Simulation summary

Task: estimate the r²SCAN result for monoclinic Ag3InF7 in Cm, No. 8.
Answer: electrons per atom (filled shells, F 2p) 5.6 and band centre from the Fermi level (filled shells, F 2p) -3.97 eV

Q: What does r²SCAN+rVV10 give for monoclinic Co2Te3Se in C2/m, No. 12?
A: The electrons per atom (filled shells, Se 4p) is 4.4 and the band centre from the Fermi level (filled shells, Se 4p) is -3.48 eV.

Task: estimate the r²SCAN+rVV10 result for monoclinic C12H2Cl2N8O14 in P21/c, No. 14.
Answer: electrons per atom (filled shells, N 2p) 2.2, band centre from the valence band top (filled shells, N 2p) -7.09 eV, electrons per atom (filled shells, Cl 3p) 4.9 and band centre from the valence band top (filled shells, Cl 3p) -3.05 eV

Q: What does r²SCAN give for La4Al3Sn in Pmm2?
A: The electrons per atom (filled shells, La 5d) is 2.1, the band centre from the Fermi level (filled shells, La 5d) is -1.30 eV, the electrons per atom (filled shells, La 4f) is 0.1, the band centre from the Fermi level (filled shells, La 4f) is -1.00 eV, the electrons per atom (filled shells, Al 3p) is 2.2 and the band centre from the Fermi level (filled shells, Al 3p) is -1.42 eV.

Q: What does r²SCAN give for tetragonal InGa5 in P4/mmm, No. 123?
A: The electrons per atom (filled shells, In 5s) is 1.2, the band centre from the Fermi level (filled shells, In 5s) is -4.67 eV, the electrons per atom (filled shells, In 5p) is 1.7, the band centre from the Fermi level (filled shells, In 5p) is -4.15 eV, the electrons per atom (filled shells, Ga 4s) is 1.3 and the band centre from the Fermi level (filled shells, Ga 4s) is -5.07 eV.

Q: What does r²SCAN give for Sc2MgAu3 in P4/mmm?
A: The electrons per atom (filled shells, Sc 3d) is 1.9, the band centre from the Fermi level (filled shells, Sc 3d) is -2.56 eV, the electrons per atom (filled shells, Au 5d) is 9.7 and the band centre from the Fermi level (filled shells, Au 5d) is -5.18 eV.

Task: estimate the r²SCAN result for tetragonal Ba2BiO4 in I4/mmm, No. 139.
Answer: electrons per atom (filled shells, O 2p) 5.1 and band centre from the Fermi level (filled shells, O 2p) -3.25 eV

Task: estimate the r²SCAN result for C15 ZrMo2 in Fd-3m, No. 227.
Answer: electrons per atom (filled shells, Zr 4d) 2.9, band centre from the Fermi level (filled shells, Zr 4d) -1.68 eV, electrons per atom (filled shells, Mo 4d) 5.2 and band centre from the Fermi level (filled shells, Mo 4d) -2.25 eV